{"compound": "Ti2BO", "space_group": "Cmcm", "system": "compare: mixture", "method": "DFT (LDA)", "calculated Kohn–Sham gap in the local-density approximation (LDA) [eV]": 0.00}